[DFT-r2SCAN] Ga0.867Mo0.133As (F-43m), random alloy: mixing energy = 48.0 meV/atom, interaction parameter = 0.831 eV per shared site, net spin moment = 0.20 μB/atom, density = 5.34 g/cm³, volume above Vegard's law = 1.0 %
[DFT-r2SCAN] Ba2Ta3.5Nb11.5O32 (R-3), random alloy: mixing energy = -2.2 meV/atom, interaction parameter = -0.041 eV per shared site, net spin moment = 0.02 μB/atom, density = 6.58 g/cm³, volume above Vegard's law = 0.4 %
[DFT-r2SCAN] Hf0.233Ti0.767N (Fm-3m), random alloy: mixing energy = 17.7 meV/atom, interaction parameter = 0.198 eV per shared site, density = 7.63 g/cm³, volume above Vegard's law = 1.1 %
[DFT-r2SCAN] Sr₂Ru₀.₇₃₃Rh₀.₂₆₇O₄ (I4/mmm), random alloy: mixing energy = -17.8 meV/atom, interaction parameter = -0.636 eV per shared site, net spin moment = 0.25 μB/atom, density = 5.88 g/cm³, volume above Vegard's law = 0.4 %
[DFT-r2SCAN] Ir₀.₄₉₂Ag₀.₅₀₈ (Fm3̄m), random alloy: mixing energy = 366.9 meV/atom, interaction parameter = 1.468 eV per shared site, density = 15.86 g/cm³, volume above Vegard's law = -0.5 %
[DFT-r2SCAN] Ta3B1.5Ga0.5 (P4/mbm), random alloy: mixing energy = 79.6 meV/atom, interaction parameter = 1.062 eV per shared site, density = 14.56 g/cm³, volume above Vegard's law = 0.6 %
[DFT-r2SCAN] Fe₀.₅Mn₀.₅B₄ (Pnnm), random alloy: mixing energy = 3.4 meV/atom, interaction parameter = 0.067 eV per shared site, net spin moment = 0.00 μB/atom, density = 4.58 g/cm³, volume above Vegard's law = 0.0 %
[r²SCAN+rVV10] (As₀.₁Sb₀.₉)₂Te₃ (R3̄m), random alloy: mixing energy = 3.3 meV/atom, interaction parameter = 0.092 eV per shared site, density = 6.33 g/cm³, volume above Vegard's law = 0.0 %
[DFT-r2SCAN] (Y₀.₈₉₆La₀.₁₀₄)₂O₃ (Ia3̄), random alloy: mixing energy = 10.2 meV/atom, interaction parameter = 0.273 eV per shared site, density = 5.14 g/cm³, volume above Vegard's law = 0.0 %
[DFT-r2SCAN] Cd₀.₅Zn₀.₅GeP₂ (I4̄2d), random alloy: mixing energy = 11.9 meV/atom, interaction parameter = 0.191 eV per shared site, density = 4.38 g/cm³, volume above Vegard's law = 0.1 %
[DFT-r2SCAN] V₀.₇₅Mn₀.₂₅B₂ (P6/mmm), random alloy: mixing energy = 18.1 meV/atom, interaction parameter = 0.289 eV per shared site, density = 5.21 g/cm³, volume above Vegard's law = 0.3 %
[r²SCAN+U] Sr₂Cr₀.₅Al₀.₅TaO₆ (Fm3̄m), random alloy (remark: The cell didn't keep the structure that is given, since the atoms of one kind of site moved 0.14 Å together, so its values are those of a distorted form): mixing energy = 0.8 meV/atom, interaction parameter = 0.031 eV per shared site, net spin moment = 0.00 μB/atom, density = 6.78 g/cm³, volume above Vegard's law = -0.1 %
[DFT-r2SCAN] Sr₀.₈₈₆Ba₀.₁₁₄O₂ (I4/mmm), random alloy (remark: The cell didn't keep the structure that is given, since the atoms of one kind of site moved 0.15 Å together, so its values are those of a distorted form): mixing energy = 1.2 meV/atom, interaction parameter = 0.035 eV per shared site, density = 4.71 g/cm³, volume above Vegard's law = 3.5 %
[r²SCAN+rVV10] ZnSn0.875Ge0.125As2 (I-42d), random alloy: mixing energy = 3.3 meV/atom, interaction parameter = 0.121 eV per shared site, density = 5.53 g/cm³, volume above Vegard's law = 0.0 %
[DFT-r2SCAN] BaSi0.875Ge0.125O3 (P212121), random alloy: mixing energy = 1.1 meV/atom, interaction parameter = 0.053 eV per shared site, density = 4.49 g/cm³, volume above Vegard's law = 0.0 %
[DFT-r2SCAN] Fe1.5Pd0.5MnAl (I4mm), random alloy: mixing energy = 50.6 meV/atom, interaction parameter = 0.540 eV per shared site, density = 6.88 g/cm³, volume above Vegard's law = -0.6 %
[r²SCAN+rVV10] (Sb₀.₆₂₅Y₀.₃₇₅)₂S₃ (Pnma), random alloy: mixing energy = 26.4 meV/atom, interaction parameter = 0.282 eV per shared site, density = 4.49 g/cm³, volume above Vegard's law = -0.5 %
[DFT-r2SCAN] Mg₀.₃₇₅Zn₀.₆₂₅SiN₂ (Pna2₁), random alloy: mixing energy = -0.9 meV/atom, interaction parameter = -0.016 eV per shared site, density = 4.24 g/cm³, volume above Vegard's law = 0.0 %
[DFT-r2SCAN] Mg₀.₈₇₅Zn₀.₁₂₅SiP₂ (I4̄2d), random alloy: mixing energy = 5.5 meV/atom, interaction parameter = 0.200 eV per shared site, density = 2.40 g/cm³, volume above Vegard's law = 0.0 %
[r²SCAN+rVV10] Cd₀.₂₅Mn₀.₇₅Se (F4̄3m), random alloy: mixing energy = 5.2 meV/atom, interaction parameter = 0.055 eV per shared site, density = 4.83 g/cm³